Calculated properties

When Mg<sub>3</sub>NiAg<sub>2</sub> in P4/mmm is calculated with r²SCAN, the average volume of magnesium atoms by Bader partitioning is 6.0 Å³, the average volume of nickel atoms by Bader partitioning is 25.0 Å³ and the average volume of silver atoms by Bader partitioning is 28.3 Å³.
We ran r²SCAN on SrPdNpS<sub>3</sub> in P2<sub>1</sub>/m and found that its average volume of strontium atoms by Bader partitioning is 18.9 Å³, its average volume of palladium atoms by Bader partitioning is 18.6 Å³, its average volume of neptunium atoms by Bader partitioning is 19.5 Å³ and its average volume of sulfur atoms by Bader partitioning is 28.2 Å³.